YIrO4 (P21/c, no. 14) by DFT-r2SCAN => largest atomic moment 0.71 μB, magnetisation 0.00 T, lead of parallel spins over the best other order -41 meV per magnetic atom
SrGe2B2O8 (Pnma, no. 62) by DFT-r2SCAN => field gradient Vzz (Sr) 3.10 ×10²¹ V/m², field gradient's asymmetry (Sr) 0.51, quadrupole coupling size (Sr) 22.8 MHz, highest NQR line (Sr) 3.72 MHz, field gradient Vzz (Ge) -2.62 ×10²¹ V/m², field gradient's asymmetry (Ge) 0.89
Sn2TiGe3Se12 (P1, no. 1) by DFT-r2SCAN => formation energy -0.42 eV per atom
cubic cadmium sulfide (110)/ferroelectric orthorhombic zirconia (110) interface by r2SCAN+rVV10 with HSE06 band edges => valence offset (film less substrate) 1.27 eV, conduction offset (film less substrate) -2.12 eV
YCuSSe (P3m1, no. 156) by DFT-r2SCAN => lowest optical phonon at the zone centre (negative if imaginary) 83.03 cm⁻¹, mean lattice thermal conductivity at 300 K 3.502 W/(m K), lattice thermal conductivity across the c axis at 300 K 3.844 W/(m K), lattice thermal conductivity along the c axis at 300 K 2.820 W/(m K), mean lattice thermal conductivity at 300 K with a single isotope of each element 3.517 W/(m K)
MgNiF6 (R-3, no. 148), absolute temperature 600 K by r2SCAN+U => cubic forces at classical thermal displacements percent of harmonic 23, four phonon percent of heat carrying phonons scattering 19, tunnelling percent of conductivity 11
KPuO4 (C2/c, no. 15) by r2SCAN+U => sizes of spin moments (with spin-orbit coupling, Pu) 0.92 μB
Hf2Ge0.5Ni0.5 (I4/mcm, no. 140), random solid solution by DFT-r2SCAN => volume 18.6 Å³ per atom
L12 VPt3 by PBEsol+DMFT => largest lasting moment of a d shell in the paramagnet 1.296 μB, largest instantaneous moment of a d shell 2.189 μB, mass enhancement of the quasiparticles 2.023
Zn0.6875Cd0.3125Se/ZnS0.0625Se0.4375Te0.5 on MgS0.4375Se0.5625(001) by HSE06 with spin–orbit coupling => electron barrier from the first layer into the second 0.631 eV, hole barrier from the first layer into the second -0.562 eV, theoretical first layer's gap 1.899 eV, theoretical second layer's gap 1.968 eV
RbSb (P212121) by DFT-HSE06 => theoretical least direct gap 1.10 eV; vs lab value: band gap 0.88 eV
Hf2RuAl3 (P63/mmc) by SevenNet-0 (machine-learned potential) => bulk modulus 156 GPa
Y2Cu2In3 (C2/m) by DFT-r2SCAN => unscreened plasma energy of free electrons 3.78 eV, least unscreened plasma energy over polarisations 3.16 eV, lowest plasmon 12.59 eV, plasmonic quality −ε1/ε2 at 633 nm 0.33, sunlight absorbed by an opaque piece 39 %, daylight through a 10 nm film 27 %
Ca3UP4 (P2/c, no. 13) by r2SCAN shifted to the HSE06 gap => theoretical onset above band gap 0.17 eV, onset of direct absorption at 10 per μm 1.78 eV, direct absorption at 589 nm 33 per μm, efficiency of an ideal solar cell 0.5 μm thick by direct absorption 26.1 %
YPd2Sn (Fm-3m, no. 225) by DFT-r2SCAN => interband ε2 (3 eV) 8.2, interband ε2 (5 eV) 10
Zr2PdGe2 (P4/mbm, no. 127) by DFT-r2SCAN => states at the Fermi level per eV per atom of its element (Zr 4d) 0.98, states at the Fermi level per eV per atom of its element (Pd 4d) 0.37, states at the Fermi level per eV per atom of its element (Ge 4s) 0.005, states at the Fermi level per eV per atom of its element (Ge 4p) 0.12
Sr3Ga3Ge2SbO14 (P321, no. 150), absolute temperature 600 K by DFT-r2SCAN => frequency below which heat is carried in 100 nm grains (50%) 67 cm-1, frequency below which heat is carried in 100 nm grains (90%) 328 cm-1
K2LiBaBr5 (Cmc21, no. 36) by r2SCAN+rVV10 => electron density of states mass 0.89 m_e, effective density of conduction states at 300 K 2.1e+19 per cm³, distance to the next conduction band 0.17 eV, hole mass 4.1 m_e, hole density of states mass 4.1 m_e, effective density of valence states at 300 K 2.1e+20 per cm³
Nb4ZnSi (P4/mcc, no. 124) by DFT-r2SCAN => elastic constant (C11) 299 GPa, elastic constant (C12) 129 GPa, elastic constant (C13) 125 GPa, elastic constant (C33) 310 GPa, elastic constant (C44) 128 GPa, elastic constant (C66) 111 GPa
Nb3AlC (Cmcm, no. 63) by DFT-r2SCAN => bulk modulus 198 GPa
trigonal silica (10-10)/calcium fluoride (110) interface by r2SCAN+rVV10 => shortest distance across 1.62 Å
SrHo2S4 (Pnma, no. 62) by DFT-r2SCAN => bulk over shear modulus 1.84, longitudinal sound speed 4.62 km/s, transverse sound speed 2.59 km/s, mean sound speed 2.88 km/s, Debye temperature 297 K, minimum lattice thermal conductivity 0.65 W/(m K)
La3Mg4Ge4 (Immm, no. 71) by DFT-r2SCAN => mean Bader charge (La) 1.35 e, mean Bader charge (Mg) 1.47 e, mean Bader charge (Ge) -2.48 e
Ru3AlCo3 (R3m), -3.6% uniaxial strain along [0001] by BEEF-vdW (remark: not the ground state) => density of states within about 0.2 eV of the Fermi level 1.291 states/eV per atom, spin polarisation near the Fermi level -19.15 %, largest spin moment on one atom 1.563 μB